Y2ScIn3Se6 (C2/m) | DFT-LDA (remark: doubtful: it includes the strain energy of another functional's geometry) | mixing energy relative to ScInSe2 and YInSe2 in the R-3m structure 5.019 meV per atom